We ran DFT (r2SCAN) on CaC2-type LuC₂ and found that its plasma energy is 7.4 eV, its root mean square Fermi speed is 1.10 ×10⁶ m/s, its states of both spins at Fermi level is 0.22 per eV per atom, its electron phonon coupling lambda is 0.61, its transport electron phonon coupling is 0.74 and its phonon energy below which half of the transport coupling lies is 11 meV.
We ran PBEsol + SOC on Ti₃ZrSb₂P₂ [P3m1, #156] and found that its plasma energy is 2.1 eV, its root mean square Fermi speed is 0.31 ×10⁶ m/s, its coupling weighted logarithmic mean phonon energy is 23 meV, its coupling weighted root mean square phonon energy is 29 meV, its lambda times mean square phonon energy is 110 meV² and its phonon energy below which half of lambda lies is 26 meV.
We ran PBEsol + SOC on TlPd₅As [P4/mmm, #123] and found that its plasma energy is 3.1 eV, its root mean square Fermi speed is 0.64 ×10⁶ m/s, its coupling weighted logarithmic mean phonon energy is 13 meV, its coupling weighted root mean square phonon energy is 15 meV, its lambda times mean square phonon energy is 25 meV² and its phonon energy below which half of lambda lies is 13 meV.
We ran DFT (r2SCAN) on HfZnGaAl [Pmmm] and found that its plasma energy is 6.0 eV, its root mean square Fermi speed is 1.01 ×10⁶ m/s, its coupling weighted logarithmic mean phonon energy is 19 meV, its coupling weighted root mean square phonon energy is 22 meV, its lambda times mean square phonon energy is 110 meV² and its phonon energy below which half of lambda lies is 19 meV.
When CuHfGe [I4/mmm, #139] is calculated with DFT (r2SCAN), the plasma energy is 4.4 eV, the root mean square Fermi speed is 0.70 ×10⁶ m/s, the coupling weighted logarithmic mean phonon energy is 16 meV, the coupling weighted root mean square phonon energy is 19 meV, the lambda times mean square phonon energy is 65 meV² and the phonon energy below which half of lambda lies is 16 meV.
When Pt₃CaP [P4/nmm, #129] is calculated with PBEsol + SOC, the plasma energy (a) is 3.1 eV and the plasma energy (c) is 4.1 eV.
When Pt₂YSrAs₂ [P6₃/mmc, #194] is calculated with DFT (r2SCAN), the plasma energy is 3.9 eV, the root mean square Fermi speed is 0.65 ×10⁶ m/s, the states of both spins at Fermi level is 0.30 per eV per atom, the electron phonon coupling lambda is 0.43, the transport electron phonon coupling is 0.43 and the phonon energy below which half of the transport coupling lies is 9.9 meV.
When Ga₁₀NiPr₃ [Pmmm, #47] is calculated with DFT (r2SCAN), the plasma energy is 3.6 eV, the root mean square Fermi speed is 0.64 ×10⁶ m/s, the states of both spins at Fermi level is 0.24 per eV per atom, the electron phonon coupling lambda is 0.39, the transport electron phonon coupling is 0.40 and the phonon energy below which half of the transport coupling lies is 11 meV.
When SnPd₅P [P4/mmm, #123] is calculated with DFT (r2SCAN), the plasma energy is 4.6 eV, the root mean square Fermi speed is 0.54 ×10⁶ m/s, the coupling weighted logarithmic mean phonon energy is 12 meV, the coupling weighted root mean square phonon energy is 18 meV, the lambda times mean square phonon energy is 120 meV² and the phonon energy below which half of lambda lies is 12 meV.
We ran DFT (r2SCAN) on ScO [Pmmn] and found that its plasma energy is 2.3 eV, its root mean square Fermi speed is 0.37 ×10⁶ m/s, its coupling weighted logarithmic mean phonon energy is 33 meV, its coupling weighted root mean square phonon energy is 40 meV, its lambda times mean square phonon energy is 330 meV² and its phonon energy below which half of lambda lies is 34 meV.
We ran DFT (r2SCAN) on ZnPd₄Mg₃ [I4/mmm, #139] and found that its plasma energy is 6.8 eV, its root mean square Fermi speed is 1.09 ×10⁶ m/s, its states of both spins at Fermi level is 0.22 per eV per atom, its electron phonon coupling lambda is 0.15, its transport electron phonon coupling is 0.16 and its phonon energy below which half of the transport coupling lies is 13 meV.
We ran DFT (r2SCAN) on NbZrP [Pnma, #62] and found that its plasma energy is 3.3 eV, its root mean square Fermi speed is 0.40 ×10⁶ m/s, its states of both spins at Fermi level is 0.45 per eV per atom, its electron phonon coupling lambda is 0.36, its transport electron phonon coupling is 0.36 and its phonon energy below which half of the transport coupling lies is 23 meV.
When V₃CP [Cmcm, #63] is calculated with DFT (r2SCAN), the plasma energy is 3.7 eV, the root mean square Fermi speed is 0.27 ×10⁶ m/s, the states of both spins at Fermi level is 0.77 per eV per atom, the electron phonon coupling lambda is 0.67, the transport electron phonon coupling is 0.76 and the phonon energy below which half of the transport coupling lies is 27 meV.
When In₄Mg₄Ca₃ [Immm, #71] is calculated with DFT (r2SCAN), the plasma energy is 3.8 eV, the root mean square Fermi speed is 0.53 ×10⁶ m/s, the states of both spins at Fermi level is 0.53 per eV per atom, the electron phonon coupling lambda is 0.42, the transport electron phonon coupling is 0.45 and the phonon energy below which half of the transport coupling lies is 8.3 meV.
We ran DFT (PBEsol) on hexagonal GaPtMn [P6₃/mmc, #194] and found that its plasma energy (carriers by spin, majority) is 4.3 eV, its states at Fermi level (carriers by spin, majority) is 0.21 per eV per atom, its electron phonon coupling lambda (carriers by spin, majority) is 0.28, its transport electron phonon coupling (carriers by spin, majority) is 0.29, its plasma energy (carriers by spin, minority) is 3.9 eV and its states at Fermi level (carriers by spin, minority) is 0.33 per eV per atom.
We ran DFT (r2SCAN) on alpha-MoSi₂ and found that its plasma energy is 2.3 eV, its root mean square Fermi speed is 0.63 ×10⁶ m/s, its states of both spins at Fermi level is 0.07 per eV per atom, its electron phonon coupling lambda is 0.08, its transport electron phonon coupling is 0.08 and its phonon energy below which half of the transport coupling lies is 35 meV.